ZnCN2 (zinc cyanamide) [I-42d] | r2SCAN with the gap of HSE06, with independent particles | highest principal refractive index at 1310 nm 2.15